First-principles data

Be-doped GaAs (10^18.4 cm⁻³) grown at 450 °C with an anion share of 0.55 | r2SCAN | log10 of the holes per cm³: 18.40 | acceptor level: 0.0202 eV | supersaturation: -0.597 eV